monoclinic TeSO$_4$ [Cc] by HSE06 hybrid DFT → ε$_{inf}$ 3.76, n 1.94, n$_{max}$ − n$_{min}$ 0.242, reflectivity below the band gap 0.102, α$_{el}$ 10.4 Å³ per formula unit
trigonal TiAgB [P-3m1] by r2SCAN meta-GGA → Ti 3d projected DOS at the Fermi level (states/eV per Ti atom) 0.90, Ag 4d projected DOS at the Fermi level (states/eV per Ag atom) 0.062, B 2p projected DOS at the Fermi level (states/eV per B atom) 0.052
monoclinic La$_2$Co$_2$Ge$_2$C [C2/m] by r2SCAN meta-GGA → average partial charge on lanthanum by Bader partitioning 1.53 e, average partial charge on cobalt by Bader partitioning -0.10 e, average partial charge on germanium by Bader partitioning -0.81 e, average partial charge on carbon by Bader partitioning -1.25 e
olshanskyite (Ca$_2$[B$_3$O$_3$(OH)$_6$](OH)·3H$_2$O) by r2SCAN meta-GGA → stiffness matrix element C$_{45}$ 0.8 GPa, stiffness matrix element C$_{46}$ -2.7 GPa, stiffness matrix element C$_{56}$ -3.4 GPa
monoclinic Ni$_3$Ir$_7$ [C2/m] by r2SCAN meta-GGA → shear modulus of elasticity 158 GPa, modulus of elasticity 405 GPa, lateral contraction ratio ν 0.28, theoretical density 19 g/cm3, bulk modulus under hydrostatic loading 312 GPa, elastic anisotropy index Aᵁ 0.35
tetragonal HfZr$_2$Zn [P4/mmm] by r2SCAN meta-GGA → ratio of absorption cross-section to particle volume for a small sphere suspended in water at wavelengths of 400 to 700 nm 16 μm²/μm³, ratio of absorption cross-section to particle volume for a small sphere suspended in water at wavelengths of 700 to 1350 nm 4.4 μm²/μm³
monoclinic ordered Mg$_{0.5}$Zn$_{0.5}$SO$_4$ [P2$_1$/c] by r2SCAN shifted to the HSE06 gap → index of refraction for b-polarized light (589 nm) 1.63, n$_a$(589 nm) 1.64, refractive index at 589 nm normal to the ab plane 1.65
orthorhombic MnFeB$_2$ [Amm2] by r2SCAN meta-GGA → slope of ω(P) for the highest-energy phonon 3.3 cm-1/GPa, γ$_i$ of the highest-frequency mode 0.99, minimum of −∂ln ω$_i$/∂ln V over modes with ω$_i$ ≥ 50 cm-1 0.99, bulk modulus of elasticity 238 GPa
tetragonal Sr$_2$MgO$_2$Cl$_2$ [I4/mmm] by r2SCAN meta-GGA → mean atomic volume 18.0 Å³ per atom
tetragonal ordered Zr$_{0.5}$Ti$_{0.5}$Al [P4/mmm] by r2SCAN meta-GGA → interband contribution to ε$_2$ at 0.5 eV 49, interband contribution to ε$_2$ at 0.75 eV 41, interband contribution to ε$_2$ at 1 eV 24, interband contribution to ε$_2$ at 1.25 eV 20, interband contribution to ε$_2$ at 1.5 eV 18, interband contribution to ε$_2$ at 2 eV 16
tetragonal NiAgAu [P4/nmm] by r2SCAN meta-GGA → Ni 3d electron count per atom (filled states) 8.9, nickel 3d band centre (filled states only, Fermi level at zero) -1.77 eV, Ag 4d electron count per atom (filled states) 9.9, silver 4d band centre (filled states only, Fermi level at zero) -4.66 eV, Au 5d electron count per atom (filled states) 9.7, gold 5d band centre (filled states only, Fermi level at zero) -4.57 eV
hexagonal VS [P6$_3$/mmc], temp. 600 K by r2SCAN meta-GGA → third-order anharmonic force in classically sampled thermal configurations as a percent of the harmonic force 23, four-phonon share of heat-carrying phonon scattering in per cent 13, 100 × κ$_C$/(κ$_P$ + κ$_C$) 2
3R-AgAlO$_2$, Be incorporated on the Al sublattice, equilibrated with the crystal's decomposition phases by r2SCAN with HSE06 band edges → defect formation energy at the valence band maximum (q = 0) 3.18 eV, defect formation energy at the valence band maximum (q = -1) 3.34 eV
AgInGa4Te8 [C2] by r2SCAN+rVV10 and r2SCAN → maximum thickness-shear electromechanical coupling coefficient k² 0.2 %, highest e$_{31}$,f under substrate clamping 0.11 C/m², largest energy harvesting figure of merit e$_{31}$,f²/ε 0.11 GPa
La6IrO12 [R-3] by B1WC → magnetic moment 0.05 Bohr magnetons per atom
hexagonal InN [P-6m2] by AM05+SOC → density of electronic states g(E) within roughly 0.2 eV on either side of the Fermi level 0.192 states/eV per atom